Calculated properties

With r²SCAN+rVV10, we obtain for I4/mcm Ba3TiS5(001) on I-42d AgAlSe2(101) a W_sep of 0.71 J/m^2, a smallest cross-interface atomic separation of 2.16 Å and an interfacial dipole shift of -1.84 eV.